First-principles data

With r2SCAN+D3(BJ), we obtain for Rb$_{2}$K$_{2}$Sr$_{3}$CaBi$_{4}$ in Fmm2, No. 42 a volume of the unit cell of 2147 Å³ and a number of formula units Z of 4. Calculations on HgIn$_{2}$Se$_{3}$ in R3m, No. 160 with r2SCAN+rVV10 yield a volume of the unit cell (hexagonal axes, Z = 3) of 531.5 Å³. With PET-OMat-S (machine-learned potential), we obtain for TaP in I41md a unit cell volume (Z = 4) of 127.5 Å³ and a volume per atom of 15.94 Å³. Calculations on Zr$_{2}$In$_{2}$Si$_{3}$Te in Cmcm, No. 63 with r2SCAN+rVV10 yield a volume of the unit cell (32 atoms) of 665.3 Å³. Calculations on zinc-blende GaN in F-43m with PW91 yield a unit cell volume (Z = 4) of 96.96 Å³ and a volume per atom of 12.12 Å³. Calculations on V$_{4}$Os in P4$_{2}$/mmc, No. 131 with DFT (r2SCAN) yield a cell volume of 538.4 Å³, a number of atoms in the cell of 40 and a volume per atom of 13.46 Å³. Calculations on TiCoB in Pmma, No. 51 with DFT (r2SCAN) yield a unit cell volume of 184.7 Å³ and a number of formula units Z of 6. With DFT (r2SCAN), we obtain for Bi6VO12 in R-3 a cell volume V (hexagonal axes, 57 atoms) of 837.3 Å³ and a volume per atom of 14.69 Å³. Calculations on Na$_{2}$VBr$_{2}$Cl$_{2}$ in Cmmm, No. 65 with r2SCAN+U yield a unit-cell volume (14 atoms) of 356.2 Å³. With DFT (r2SCAN), we obtain for RbK3S2 in P-4m2 a unit cell volume of 211.5 Å³ and a number of atoms in the cell of 6. With DFT (r2SCAN), we obtain for ZnSnF$_{6}$ (zinc hexafluorostannate) in Fm$\bar{3}$m, No. 225 a unit cell volume of 502.7 Å³ and a number of atoms in the cell of 32. Calculations on fcc ruthenium with MACE-MPA-0 (machine-learned potential) yield a volume of the conventional unit cell of 56.14 Å³, a number of atoms in the cell of 4 and a volume per atom of 14.04 Å³. Calculations on Hf$_{4}$ON$_{4}$ in I4/m, No. 87 with DFT (PBEsol) yield a unit-cell volume of 217.3 Å³ and a number of formula units Z of 2. Calculations on wurtzite InAs in P63mc with DFT (PBE) yield a volume of the conventional unit cell of 118.6 Å³ and a number of atoms in the cell of 4. Calculations on MgSb2O6 in P-31m with SevenNet-0 (machine-learned potential) yield a volume of the unit cell of 108.1 Å³, a number of formula units Z of 1 and a volume per atom of 12.01 Å³. With optB88-vdW, we obtain for 1T-hafnium diselenide a unit-cell volume of 76.10 Å³ and a number of formula units Z of 1. With DFT (LDA), we obtain for InSb$_{2}$AlN$_{4}$ in P$\bar{4}$m2, No. 115 a volume of the unit cell of 122.5 Å³ and a number of atoms in the cell of 8. With DFT (r2SCAN), we obtain for K$_{2}$Ir(IO$_{3}$)$_{6}$ in R$\bar{3}$, No. 148 a cell volume (hexagonal axes, Z = 3) of 1247 Å³. Calculations on WBeB in P6$_{3}$/mmc, No. 194 with DFT (PBEsol) yield a conventional cell volume of 54.90 Å³ and a number of formula units Z of 2. With r2SCANh, we obtain for B20 RuGe a unit cell volume (8 atoms) of 113.0 Å³. Calculations on Ac$_{2}$O$_{3}$ (actinium oxide) in Ia$\bar{3}$, No. 206 with DFT (r2SCAN) yield a unit cell volume of 1650 Å³ and a number of atoms in the cell of 80. Calculations on Ba$_{2}$MgSi in P4/mmm, No. 123 with DFT (r2SCAN) yield a volume of the unit cell (Z = 4) of 594.1 Å³. Calculations on Lu$_{2}$S$_{2}$BrCl in Pmm2, No. 25 with r2SCAN+rVV10 yield a volume of the unit cell of 157.6 Å³, a number of formula units Z of 1 and a volume per atom of 26.26 Å³. Calculations on KAgCuSe2 in I-4m2 with DFT (r2SCAN) yield a unit cell volume of 234.6 Å³, a number of atoms in the cell of 10 and a volume per atom of 23.46 Å³. Calculations on epsilon-InSe in P-6m2 with r2SCAN+D3(BJ) yield a volume of the conventional unit cell (Z = 4) of 236.5 Å³. Calculations on MnCoAl$_{5}$ in Cmcm, No. 63 with DFT (PBEsol) yield a volume of the unit cell (56 atoms) of 768.9 Å³. With HISS, we obtain for SrCaLa$_{4}$In$_{2}$N$_{2}$ in I4/mmm, No. 139 a unit cell volume (20 atoms) of 537.3 Å³. With r2SCAN+rVV10, we obtain for BBi in F-43m a unit cell volume of 163.7 Å³ and a number of atoms in the cell of 8. With hybrid DFT (HSE06), we obtain for La$_{2}$Zr$_{2}$O$_{7}$ (lanthanum zirconate) in Fd$\bar{3}$m, No. 227 a unit-cell volume (88 atoms) of 1254 Å³ and a volume per atom of 14.25 Å³. With DFT (r2SCAN), we obtain for Mo$_{3}$Ru in P4/mmm, No. 123 a unit cell volume (Z = 1) of 61.00 Å³. Calculations on CaSc$_{3}$O$_{5}$ in Cmcm, No. 63 with DFT (r2SCAN) yield a unit cell volume of 423.4 Å³ and a number of atoms in the cell of 36. Calculations on MoIr$_{2}$ in Cmcm, No. 63 with r2SCAN+rVV10 yield a cell volume V of 172.8 Å³, a number of atoms in the cell of 12 and a volume per atom of 14.40 Å³.